r2SCAN gives the Ca-Ir-Ag compound Ca6IrAg5 (Cmmm, #65) a density of states at the Fermi energy of 0.60 per eV per atom.
r2SCAN+rVV10 gives Cu(HSeO3)2·2H2O (P21/c, #14) a rigidity modulus of 18.0 GPa, a tensile modulus of 45.5 GPa, a Poisson's ratio (μ) of 0.26, a D_calc of 3.46 g/cm³, a bulk modulus B of 31.4 GPa and a universal elastic anisotropy (AU) of 0.59.
r2SCAN+D3(BJ) predicts that RuN3O3I (P63mc, #186) (keeping the RuN3O3Br lattice) (remark: doubtful) has an average electron effective mass of 6.03 m_e.
r2SCAN predicts that the (10-11) face of Ta4AlC3 MAX phase (terminated by TaAl (out of TaAlC), with Ta, C, TaC (out of Ta2C) and C beneath) has a work function φ of 4.08 eV.
r2SCAN gives the Pd-Cu compound Pd3Cu7 (C2/m, #12) a shortest Pd–Cu bond length of 2.55 Å and a Cu–Cu nearest-neighbor distance of 2.56 Å.
PBEsol gives BaLuO6I (P312, #149) (+3% biaxial strain parallel to (0001), zero out-of-plane strain) a lowest zone-center optical phonon frequency (negative if imaginary) of 77.48 cm^-1.
r2SCAN+SOC predicts that B substituting for C (site 4 of 6) in Zr2Ta2AlC3 (P3m1) (1 in 24) has an energy of substitution of 0.64 eV.
r2SCAN with HSE06 band edges gives a Zn vacancy in Zn4Se3S (P-43m, #215) (under the most favorable growth conditions for the defect) (remark: further charges may be stable) an energy of formation for net charge +2 with the electron chemical potential at the VBM of 1.77 eV and an energy of formation for net charge -2 with the electron chemical potential at the VBM of 3.67 eV.
r2SCAN+rVV10 predicts that Fr2TlSbBr6 (Fm-3m) has a highest nuclear quadrupole resonance frequency of bromine of 95.6 MHz.
r2SCAN+U predicts that NiGa2O4 (nickel gallium oxide) (Imma, #74) has a volume of 10.1 Å³/atom.
r2SCAN+DMFT at 600 K with a fixed double counting gives the Ta-W-Fe compound TaWFe6 (R-3m, #166) (double counting: fixed, bands: r2scan, kelvin: 600) a minimum of the magnetic-ion character at the VBM and at the CBM (DMFT, 0 if gapless or if the gap is set by a wide band) of 0.00 %.
r2SCAN gives the Sr-Mg compound Sr13Mg2 (P-1, #2) a volume of 51.7 Å³/atom.
r2SCAN+U gives ZnNiP4O12 (C2/c, #15) an energy separation to the next valence band of the same spin of 0.02 eV.
SevenNet-0 (machine-learned potential) predicts that the Nb-Co-Ir compound Nb2CoIr3 (R-3m, #166) has a lowest zone-center optical phonon frequency (negative if imaginary) of -55.48 cm^-1.
As measured, Cu (Fm-3m) has a longitudinal speed of sound of 5010 m/s (298 K, rolled), a transverse speed of sound of 2.27 km/s (approximate) and a Debye temperature of 340 K (approximate). RPBE gives Cu (Fm-3m) a longitudinal sound speed cl of 4.69 km s⁻¹, a S-wave velocity VS of 2.35 km s⁻¹ and a TD of 333 K.
r2SCAN+rVV10 with HSE06 band edges gives the MgF2(101)/Sr2Ge(100) heterojunction a VBM of MgF2 relative to Sr2Ge of -8.05 eV and a CBM of MgF2 relative to Sr2Ge of 0.80 eV.
HSE06 predicts that Rb4PbMg3F12 (rubidium lead magnesium fluoride) (Im-3m, #229) has a computed E_gap of 7.04 eV.
r2SCAN+U gives BaCo(SO4)2 (P-1, #2) a me* (DOS) of 23 m_e, an effective conduction band density of states (300 K) of 2.8e+21 cm⁻³, an E(next same-spin CB) − E(lowest CB) of 0.95 eV, a mh of 38 m_e, a m*_DOS,h of 19 m_e and a 300 K effective density of valence-band states NV of 2.1e+21 cm⁻³.
HSE06 predicts that chalcopyrite BeSiAs2 has a computed min. direct gap of 1.65 eV, a computed Eg (with SOC) of 1.54 eV, a D_calc of 4.12 g/cm³ and a formation energy with respect to competing phases of -111 meV atom⁻¹.
r2SCAN+U shifted to the HSE06 gap gives Fe3VSb2(PO4)6 (P1, #1) a RI (long-wavelength limit) of 1.82, a high-frequency relative permittivity of 3.30, a real part of the complex refractive index at 589 nm of 1.88, a long-wavelength birefringence of 0.061, a birefringence at 589 nm of 0.091 and a direct absorption onset at α = 1 μm⁻¹ of 2.53 eV.
In experiments on Co3V2O8 (kagomé staircase, Cmce), the Curie-Weiss temperature is 14 K. r2SCAN+U gives Co3V2O8 (cobalt vanadium oxide) (Cmc21, #36) a Curie temperature TC of 20 K, a mean-field ordering temperature of 32 K, a Curie–Weiss temperature of 31 K, a magnon energy bandwidth of 9.4 meV, a spin-wave exchange stiffness D of 10 meV Å² and a micromagnetic exchange stiffness of 0.26 pJ/m.
r2SCAN+rVV10 with HSE06 band edges gives the SrH2(001)/hexagonal MoS2(0001) heterojunction a VBM of SrH2 relative to MoS2 of 0.40 eV and a CBM of SrH2 relative to MoS2 of 3.16 eV.
r2SCAN predicts that the Sc-Pt-In compound ScPt2In7 (I4/mmm, #139) has an electron occupation of the 3d subshell per scandium atom of 1.9, a Sc 3d-band center vs. EF (occupied states) of -1.39 eV, an electron occupation of the 5d subshell per platinum atom of 9.1, a Pt 5d-band center vs. EF (occupied states) of -3.47 eV, an electron occupation of the 5s subshell per indium atom of 1.1 and an In 5s-band center vs. EF (occupied states) of -5.61 eV.
HISS gives Ce4Mn4SiGe3 (I4mm, #107) a computed E_gap of 0.00 eV.